Calculated properties

formula & space group & functional & K_0 [GPa] \\
\hline
LiSr₂CuO₄ & P4/mmm & PBEsol & 102 \\